Formula & Space group & Functional & Lowest zone-center optical phonon frequency (negative if imaginary) [1/cm] & Mean clamped-ion dielectric constant & Long-wavelength refractive index n_∞ averaged over polarisation directions & Birefringence n_∥ − n_⊥ relative to the optic axis \\
\hline
tetragonal K2Na2SeTe & P4mm & r²SCAN & 70.38 & 3.719 & 1.928 & -0.011 \\